At the DFT (r2SCAN) level, tetragonal ZrAl (P4/mmm) shows a unit cell volume of 38.46 Å³ and a number of formula units Z of 1.
According to r2SCAN+U, rhombohedral PbMn<sub>2</sub>SnO<sub>6</sub> (R3) has a cell volume (hexagonal axes) of 366.9 Å³ and a number of formula units Z of 3.
At the PET-OMat-S+D3(BJ) (machine-learned potential) level, Ga3AlN2P2 (Cm) shows a cell volume of 243.4 Å³ and a number of formula units Z of 2.
At the AM05 level, cubic zinc cobaltite (Fd-3m) shows a unit cell volume of 520.8 Å³, a number of atoms in the cell of 56 and a volume per atom of 9.300 Å³.